Within HSE06+BSE, monoclinic cesium rubidium aluminum sulfide (CsRbAl<sub>2</sub>S<sub>4</sub>) in C2, no. 5 (under uniaxial strain of -3% in the [010] direction) is found to have a 589 nm refractive index with excitonic contributions included of 2.065. monoclinic Sr<sub>2</sub>SnSiO<sub>6</sub> in P2<sub>1</sub>, no. 4 was studied in G0W0+BSE, where its 589 nm refractive index with excitonic contributions included equals 1.777.